When Tl₂PdI₂Cl₄ (C2/m, No. 12) is calculated with r²SCAN+rVV10 shifted to the HSE06 gap, the calculated onset above band gap is 0.02 eV, the onset of direct absorption at 10 per μm is 1.22 eV and the efficiency of an ideal solar cell 0.5 μm thick by direct absorption is 32.9 %.